Compound, Symmetry, Case, Method, Remark, Result
monoclinic LiPbVO₅, C2/c, -, HSE, -, calculated minimum direct band gap 3.03 eV; bandgap calculated with spin–orbit coupling (SOC) 2.90 eV; calculated SOC-corrected minimum direct gap 3.03 eV
NaFe(SeO3)2, Pnma, -, r2SCAN+U, -, electron band mass 7.80 m0
trigonal Hf₂MoC₃, P-3m1, -, r²SCAN, -, ε′(633 nm) 1.7; ε″(633 nm) 14
(11-20)-oriented rhombohedral Mg₃Hf₂ surface, R-3m, 7.9 Å thick layer, GGA-PBEsol, -, work function 3.50 eV
ZrAu2Al2, P4/nmm, -, r²SCAN, -, calculated VBM–CBM gap 0.00 eV
NaCl-type hafnium carbide, -, -, r²SCAN, without LO-TO splitting, highest phonon wavenumber at q = 0 (without LO–TO splitting) 421 cm⁻¹
RbCaF₃(110) covered by YCu₅(0001), -, -, r2SCAN+rVV10, -, shortest distance across the interface 2.13 Å; interface dipole potential 0.929 eV
tetragonal Ba₂EuO₄, I4/mmm, -, r²SCAN, -, R at λ = 450 nm 30 %; R at λ = 550 nm 35 %; R at λ = 633 nm 20 %; R at λ = 650 nm 19 %
BaCuP, P-6m2, -, HSE, -, calculated VBM–CBM gap 0.58 eV
rhombohedral ZnAlSbTe, R3m, -, PET-OMat-S (machine-learned potential), -, "wavenumber of the lowest-lying optical phonon at the Brillouin zone centre (negative if imaginary) 47.07 cm⁻¹; lattice thermal conductivity at room temperature, averaged over x, y and z 12.47 W/m·K; lattice thermal conductivity κ⊥ (normal to c) at room temperature 12.09 W/m·K; lattice thermal conductivity parallel to c (300 K) 13.22 W/m·K; average lattice thermal conductivity of the isotopically pure crystal at room temperature 12.86 W/m·K"
monoclinic Mg₂ScNb₃N₆, C2/m, -, r²SCAN, -, hyperbolic bandwidth 0.71 eV; ⟨ε2^inter⟩ (800–2500 nm) 14
rhombohedral RbGdSe₂, R-3m, -, HSE, -, electronic dielectric constant 4.88; index of refraction (n) 2.21; birefringence δ 0.254; optical reflectivity at photon energies below Eg 0.142; electronic polarizability αe 16.6 Å³ per formula unit